DFT results

| Formula | Space group | Case | Functional | Remark | Result | expt. |
|---|---|---|---|---|---|---|
| YScCr2O6 | R3 | - | r²SCAN+U | - | atomic volume 11 Å^3/atom | - |
| Ca6Au2Ga | Fmmm | - | DFT-r2SCAN | - | interband part of Im ε(ω) at a photon energy of 0.5 eV 128; interband part of Im ε(ω) at a photon energy of 0.75 eV 41; interband part of Im ε(ω) at a photon energy of 1 eV 20; interband part of Im ε(ω) at a photon energy of 1.25 eV 15; interband part of Im ε(ω) at a photon energy of 1.5 eV 15; interband part of Im ε(ω) at a photon energy of 2 eV 7.5 | - |
| BaSrCdBiAs | Cmc21 | - | r²SCAN+rVV10 | - | ΔE_f -1.1 eV atom⁻¹ | - |
| CsKSbH | P3m1 | - | DFT-r2SCAN | - | lowest zone-center optical phonon frequency (negative if imaginary) 35.91 cm-1 | - |
| (30-1) SmEr3S6 surface | P21/m | S termination above 2 S, S and 2 S | DFT-r2SCAN | - | γ_surf 0.7 J m⁻² | - |
| cubic YPt3 (110)/monoclinic In6S7 (100) | - | - | r²SCAN+rVV10 with HSE06 band edges | this method failed a lab check: a barrier's change between two metals on one substrate | n-type Schottky barrier 0.47 eV; p-type Schottky barrier 0.24 eV | - |
| TaNbW2 | Fm-3m | - | HSEsol | - | calculated electronic band gap 0.0 eV | - |
| ZrNiAl-type HfRuP | - | - | DFT-HSE06 | - | atomic volume 15 Å^3/atom | - |
| ZrNbSi2Bi2 | P4mm | - | PBEsol+DMFT | - | calculated electronic band gap 0.0 eV | - |
| cubic perovskite BaTiO3 | - | - | DFT (LDA) | - | C33 349 GPa; C44 132 GPa; C66 132 GPa | C44 108 GPa (cubic, single crystal, paraelectric phase) |
| orthorhombic GdScO3 | - | [001] axis strained uniaxially by -1% | BEEF-vdW | - | net magnetic moment μ 1.4 Bohr magnetons per atom | - |
| Ti4Fe5Zn | P4/mmm | - | DFT-r2SCAN | - | CIELAB lightness 75; a* value 0.00; CIE b* 0.00; CIE 1976 a,b chroma 0.00 | - |
| CaYNi8C2 | P6/mmm | - | DFT-r2SCAN | - | density of states at the Fermi level 0.78 per eV per atom | - |
| ordered ScMg0.5Zn0.5Pd2 | R-3m | - | DFT-r2SCAN | - | atomic volume 16 Å^3/atom | - |
| U3CrSb5 | P63/mcm | - | DFT-r2SCAN | - | U 6d partial density of states at the Fermi level per eV per U atom 0.24; U 5f partial density of states at the Fermi level per eV per U atom 1.17; Cr 3d partial density of states at the Fermi level per eV per Cr atom 0.44; Sb 5s partial density of states at the Fermi level per eV per Sb atom 0.020; Sb 5p partial density of states at the Fermi level per eV per Sb atom 0.28 | - |
| O3-NaScO2 | R-3m | - | DFT-r2SCAN | - | calculated smallest valence-to-conduction band separation at the same k-point 5.25 eV | - |